Within r²SCAN+rVV10, C2H6AlCl3Se (Pbcm) is found to have an average Bader charge of Al of 2.41 e, an average Bader charge of C of -0.23 e, an average Bader charge of H of 0.09 e, an average Bader charge of Se of -0.01 e and an average Bader charge of Cl of -0.82 e.
Sr3Mg2In3 (Cmcm) was studied in r2SCAN, where its average Bader charge of Sr equals 1.30 e, its average Bader charge of Mg equals 1.10 e and its average Bader charge of In equals -2.04 e.
MoP4 (C2/c) was studied in r2SCAN, where its average Bader charge of Mo equals 0.84 e and its average Bader charge of P equals -0.21 e.
Within r2SCAN, Zn6Pt5 (Immm) is found to have an average Bader charge of Pt of -0.76 e and an average Bader charge of Zn of 0.63 e.
LiBC (P63/mmc) was studied in r2SCAN, where its average Bader charge of Li equals 0.87 e, its average Bader charge of B equals 1.78 e and its average Bader charge of C equals -2.65 e.
Within r2SCAN, HfSc5P6 (C2/m) is found to have an average Bader charge of Sc of 1.69 e, an average Bader charge of Hf of 1.93 e and an average Bader charge of P of -1.73 e.
Within r²SCAN+U, Cr3Co3Sb2O16 (P1) is found to have an average Bader charge of Co of 1.58 e, an average Bader charge of Cr of 2.07 e, an average Bader charge of Sb of 3.05 e and an average Bader charge of O of -1.06 e.
Within r2SCAN, Ra4LiSb3O12 (Im-3m) is found to have an average Bader charge of Li of 0.93 e, an average Bader charge of Ra of 1.63 e, an average Bader charge of Sb of 2.95 e and an average Bader charge of O of -1.36 e.
C13H13NOSe (P-1) was studied in r²SCAN+rVV10, where its average Bader charge of C equals 0.10 e, its average Bader charge of H equals 0.11 e, its average Bader charge of O equals -1.19 e, its average Bader charge of N equals -1.30 e and its average Bader charge of Se equals -0.27 e.
Within r²SCAN+U, Ni2FeO5B (Pbam) is found to have an average Bader charge of Ni of 1.35 e, an average Bader charge of Fe of 1.93 e, an average Bader charge of B of 2.41 e and an average Bader charge of O of -1.41 e.
Within r2SCAN, Mg5Al9 (R-3m) is found to have an average Bader charge of Mg of 1.50 e and an average Bader charge of Al of -0.83 e.
Within r2SCAN, Y2Ir2Sn (C2/c) is found to have an average Bader charge of Y of 1.71 e, an average Bader charge of Ir of -1.64 e and an average Bader charge of Sn of -0.14 e.
In5Ru2Zr4 (P2/m) was studied in r2SCAN, where its average Bader charge of Zr equals 1.37 e, its average Bader charge of Ru equals -1.57 e and its average Bader charge of In equals -0.47 e.
MgSe (R3m) was studied in r²SCAN+rVV10, where its average Bader charge of Mg equals 1.65 e and its average Bader charge of Se equals -1.65 e.
Within r²SCAN+rVV10, UBi2Tl2S6 (C2/m) is found to have an average Bader charge of Tl of 0.64 e, an average Bader charge of Bi of 1.37 e, an average Bader charge of U of 2.10 e and an average Bader charge of S of -1.02 e.
Within r2SCAN, RuMnTiSi (F-43m) is found to have an average Bader charge of Ti of 1.34 e, an average Bader charge of Mn of -0.03 e, an average Bader charge of Ru of -1.19 e and an average Bader charge of Si of -0.12 e.